C9H10ClNO3 (Cc) by r2SCAN+rVV10 (remark: elastically unstable) => elastic constant (C11) 21.6 GPa, elastic constant (C12) 13.7 GPa, elastic constant (C13) 12.5 GPa, elastic constant (C22) 23.7 GPa, elastic constant (C23) 10.3 GPa, elastic constant (C33) 31.1 GPa
LaRu2CP (Cmcm) by r2SCAN meta-GGA => elastic constant (C44) 53.8 GPa, elastic constant (C55) 83.6 GPa, elastic constant (C66) 83.6 GPa
Sc4Ir3Ag (P4/mmm) by r2SCAN meta-GGA => elastic constant (C11) 249 GPa, elastic constant (C12) 88.1 GPa, elastic constant (C13) 99.0 GPa, elastic constant (C33) 187 GPa, elastic constant (C44) 70.1 GPa, elastic constant (C66) 61.2 GPa
Co3NiAs12 (R-3) by r2SCAN meta-GGA => elastic constant (C15) 0.7 GPa
YScPt2 (P21/m) by r2SCAN meta-GGA => elastic constant (C46) -1.8 GPa
Y6BiSb3Se2 (C2/m) by r2SCAN+rVV10 => elastic constant (C46) -10.0 GPa
CuSi (Immm) by r2SCAN meta-GGA => elastic constant (C11) 283 GPa, elastic constant (C12) 80.1 GPa, elastic constant (C13) 77.4 GPa, elastic constant (C22) 164 GPa, elastic constant (C23) 89.0 GPa, elastic constant (C33) 204 GPa
CrAs (P63/mmc) by r2SCAN meta-GGA => elastic constant (C11) 182 GPa, elastic constant (C12) 70.4 GPa, elastic constant (C13) 69.8 GPa, elastic constant (C33) 147 GPa, elastic constant (C44) 98.2 GPa
Rb2Ag2HfTe4 (C222) by r2SCAN+rVV10 => elastic constant (C44) 9.3 GPa, elastic constant (C55) 12.1 GPa, elastic constant (C66) 10.1 GPa
K2SnO2 (P212121) by r2SCAN meta-GGA => elastic constant (C44) 16.2 GPa, elastic constant (C55) 12.1 GPa, elastic constant (C66) 21.4 GPa
MnV2TeO7 (P-1) by r2SCAN+U => elastic constant (C11) 178 GPa, elastic constant (C12) 56.9 GPa, elastic constant (C13) 38.2 GPa, elastic constant (C22) 141 GPa, elastic constant (C23) 33.5 GPa, elastic constant (C33) 80.0 GPa
GdNb2O6 (P-1) by r2SCAN meta-GGA => elastic constant (C24) 7.7 GPa, elastic constant (C25) -5.0 GPa, elastic constant (C26) -9.9 GPa, elastic constant (C34) 4.2 GPa, elastic constant (C35) 16.8 GPa, elastic constant (C36) 3.9 GPa
Zr5TiCo6 (C2/m) by r2SCAN meta-GGA => elastic constant (C44) 81.2 GPa, elastic constant (C55) 32.2 GPa, elastic constant (C66) 86.2 GPa, elastic constant (C15) 20.0 GPa, elastic constant (C25) 4.1 GPa, elastic constant (C35) -20.7 GPa
ZrSeS2 (P21/m) by r2SCAN+rVV10 => elastic constant (C46) 1.0 GPa
C16H28Cl2N4PdS2 (P-1) by r2SCAN+rVV10 => elastic constant (C44) 3.8 GPa, elastic constant (C55) 3.4 GPa, elastic constant (C66) 7.9 GPa, elastic constant (C14) -0.5 GPa, elastic constant (C15) -2.1 GPa, elastic constant (C16) -5.4 GPa
BaCdP2O7 (P-1) by r2SCAN meta-GGA => elastic constant (C44) 25.9 GPa, elastic constant (C55) 27.4 GPa, elastic constant (C66) 21.0 GPa, elastic constant (C14) 2.2 GPa, elastic constant (C15) -4.2 GPa, elastic constant (C16) -6.4 GPa
C11H11N3O2S (P-1) by r2SCAN+rVV10 => elastic constant (C44) 3.5 GPa, elastic constant (C55) 7.5 GPa, elastic constant (C66) 6.9 GPa, elastic constant (C14) 1.5 GPa, elastic constant (C15) -3.0 GPa, elastic constant (C16) -4.1 GPa
BaAg2 (P6/mmm) by r2SCAN meta-GGA => elastic constant (C11) 69.4 GPa, elastic constant (C12) 38.2 GPa, elastic constant (C13) 24.2 GPa, elastic constant (C33) 39.7 GPa, elastic constant (C44) 18.6 GPa
Ni(SCN)2 (C2/m) by r2SCAN+rVV10 => elastic constant (C11) 175 GPa, elastic constant (C12) 18.1 GPa, elastic constant (C13) 9.5 GPa, elastic constant (C22) 55.3 GPa, elastic constant (C23) 12.5 GPa, elastic constant (C33) 28.6 GPa
Sc2SiO4(CO3) (P-1) by r2SCAN meta-GGA => elastic constant (C44) 65.4 GPa, elastic constant (C55) 66.4 GPa, elastic constant (C66) 77.3 GPa, elastic constant (C14) 0.0 GPa, elastic constant (C15) -1.9 GPa, elastic constant (C16) 1.7 GPa
Y4PtTeSe2 (P2/m) by r2SCAN+rVV10 => elastic constant (C46) 19.8 GPa
hexagonal BaBr2 by r2SCAN+rVV10 and r2SCAN => elastic constant (C11) 53.2 GPa, elastic constant (C12) 27.5 GPa, elastic constant (C13) 23.8 GPa, elastic constant (C33) 45.6 GPa, elastic constant (C44) 17.4 GPa
LaTiNbO6 (C2) by r2SCAN meta-GGA => elastic constant (C11) 182 GPa, elastic constant (C12) 73.6 GPa, elastic constant (C13) 99.8 GPa, elastic constant (C22) 221 GPa, elastic constant (C23) 128 GPa, elastic constant (C33) 230 GPa
GeB4O7 (Pmn21) by r2SCAN meta-GGA => elastic constant (C11) 308 GPa, elastic constant (C12) 69.2 GPa, elastic constant (C13) 30.1 GPa, elastic constant (C22) 344 GPa, elastic constant (C23) 28.6 GPa, elastic constant (C33) 346 GPa